Computed values

* CaFe2(SeO3)4 (No. 1): HSE computed band gap 3.33 eV
* BaCu2O4 (No. 65), temperature: 300: Boltzmann equation in the hybrid HSE06 mean lattice thermal conductivity at 300 K by the Boltzmann equation in HSE06 13.44 W/(m K), lattice thermal conductivity in its worst direction at 300 K by the Boltzmann equation in HSE06 3.76 W/(m K), ratio of the best direction's lattice thermal conductivity to the worst's at 300 K by the Boltzmann equation in HSE06 8.36, mean width of the phonons, as a share of their frequency, at 300 K by the Boltzmann equation in HSE06 1.46 %, share of the lattice thermal conductivity that is tunnelling between modes at 300 K by the Boltzmann equation in HSE06 1.90 %